crystal; space group; theory; unit-cell volume (16 atoms) [Å³]; volume per atom [Å³]
Mg4SeSTe2; I-4, no. 82; SCAN0; 451.1; 28.19